First-principles data

With PBEsol, we obtain for CaHg2 in P6/mmm a lowest ω_opt(Γ) (< 0 if imaginary) of 42.52 cm^-1, a mean coefficient of linear thermal expansion at T = 300 K of 29.94 ppm/°C, a linear thermal expansivity normal to the c-axis at 300 K of 11.82 ppm/°C, a linear thermal expansivity along c at 300 K of 66.19 ppm/°C, a mode-averaged Grüneisen parameter at T = 300 K of 2.172 and a molar heat capacity at constant pressure and 300 K of 78.75 J/(mol K).